First-principles data

[DFT-r2SCAN] monoclinic Ga₂O₃, nitrogen–gallium defect pair (N_O–Gaᵢ) (remark: N_O–Ga_i(+4) may not be converged): transition level above valence band (+4/+2) = -0.27 eV
[DFT-HSE06] CaAl2Si2-type BaCd₂As₂, missing cadmium atom (v_Cd) (remark: further charges may be stable): transition level above valence band (+2/0) = 0.01 eV, transition level below conduction band (+2/0) = 0.98 eV, transition level above valence band (0/-1) = 0.01 eV, transition level below conduction band (0/-1) = 0.97 eV, transition level above valence band (-1/-2) = 0.05 eV, transition level below conduction band (-1/-2) = 0.93 eV
[DFT-HSE06] wurtzite ZnO (P6₃mc), silicon substitutional on oxygen (Si_O) (remark: further charges may be stable): transition level above valence band (+4/+2) = 1.69 eV, transition level below conduction band (+4/+2) = 0.84 eV, transition level above valence band (+2/+1) = 2.40 eV, transition level below conduction band (+2/+1) = 0.13 eV, transition level below conduction band (+1/0) = 0.03 eV
[DFT-HSE06] Ca₉CdO₁₀ (C2/m), interstitial oxygen (Oᵢ): transition level above valence band (+1/0) = 0.32 eV, transition level below conduction band (+1/0) = 4.77 eV, transition level above valence band (0/-2) = 3.44 eV, transition level below conduction band (0/-2) = 1.65 eV
[DD-RSH-CAM] ordered Hf₀.₂₅Ti₀.₇₅O₂ (P1̄), hydrogen at an interstitial site (Hᵢ): transition level above valence band (+1/0) = 3.39 eV
[DFT-r2SCAN] m-HfO₂, barium–tungsten defect pair (Ba_Hf–W_Hf): transition level above valence band (+1/0) = 0.43 eV, transition level above valence band (0/-1) = 2.79 eV, transition level above valence band (-1/-2) = 3.36 eV
[r²SCAN with HSE06 band edges] wurtzite BeTe (P6₃mc), fluorine substitutional on tellurium (F_Te): transition level above valence band (+1/0) = 1.78 eV, transition level below conduction band (+1/0) = 1.13 eV, transition level above valence band (0/-1) = 1.84 eV, transition level below conduction band (0/-1) = 1.08 eV
[DFT-HSE06] ZrNBr (R-3m), interstitial Br: transition level above valence band (+1/-1) = 1.77 eV, transition level below conduction band (+1/-1) = 0.59 eV
[DFT-r2SCAN] beta-Si₃N₄, carbon–germanium defect pair (C_Si–Ge_Si) (remark: the host may rearrange around C_Si–Ge_Si(-4); some electrons of C_Si–Ge_Si(-4) may be the host's own; C_Si–Ge_Si(-4) may not be converged): transition level above valence band (-2/-4) = 4.43 eV
[DFT-HSE06] K-phase YSiO2N (C2/c), O on N's site, site 8f at 0.1 0.34 0.12 (remark: By its imaginary polar vibration the perfect crystal would distort at 0 K, and these numbers are for the undistorted form): transition level above valence band (+1/-1) = 4.66 eV, transition level below conduction band (+1/-1) = 1.11 eV
[DD-RSH-CAM] C₁₂H₁₆CaK₂N₁₂O₁₆ (C2/m), missing nitrogen atom (v_N), Wyckoff position 4g (0, 0.15, 0) (remark: further charges may be stable): transition level above valence band (+1/0) = 4.63 eV, transition level below conduction band (+1/0) = 4.15 eV, transition level above valence band (0/-1) = 6.80 eV, transition level below conduction band (0/-1) = 1.98 eV
[DFT-HSE06] ordered Hg₀.₅Cd₀.₅Te (Pmn2₁), hydrogen at an interstitial site (Hᵢ): transition level above valence band (+1/0) = 0.72 eV, transition level below conduction band (+1/0) = 0.00 eV